We ran DFT-r2SCAN on Cu3SiO5 (space group P21/m, #11) and found that its cell volume per atom is 11.1 A^3/atom.

When a randomly mixed alloy of Pt0.508Pd0.492 (space group Fm-3m, #225) is calculated with DFT-r2SCAN, the cell volume per atom is 15.1 A^3/atom.

When Ti4N5 (space group I4/m) is calculated with DFT-PBEsol, the cell volume per atom is 10.0 A^3/atom.

We ran DFT-r2SCAN on Zn3Pt12Ti (space group P4/mmm, #123) and found that its cell volume per atom is 14.8 A^3/atom.

When EuCu5Al7 (space group Imm2) is calculated with DFT-r2SCAN, the cell volume per atom is 14.8 A^3/atom.

When PuRb5O6 (space group C2/m, #12) is calculated with r2SCAN+U, the cell volume per atom is 20.3 A^3/atom.

We ran r2SCAN+U on FrCe(SO4)2 (space group P-3) and found that its cell volume per atom is 19.4 A^3/atom.

We ran BLYP on Ta2CrIr (space group P4/mmm) (-3.6% biaxial strain in the (001) plane) and found that its cell volume per atom is 15.7 A^3/atom.